DFT results

compound	symmetry	functional	result
GeSi2O6	C222	MACE-MPA-0 (machine-learned potential)	unit cell volume (18 atoms) 267.0 Å³
BeCdHgSe3	P3m1	r2SCAN+SOC	unit cell volume (6 atoms) 149.1 Å³; volume per atom 24.85 Å³